{"compound": "CaMn(BO₃)₂", "space_group": "R3̄, rhombohedral", "method": "DFT-HSE06", "calculated Eg [eV]": 3.79}
{"compound": "A15 Ta₃Au", "space_group": "Pm3̄n, cubic", "system": "uniaxially strained by +1.2% along [110]", "method": "DFT-PBEsol", "calculated Eg [eV]": 0.00, "experiment": "unstrained Ta3Au (A15, Pm-3n): band gap = 0 eV (a metal, no gap)"}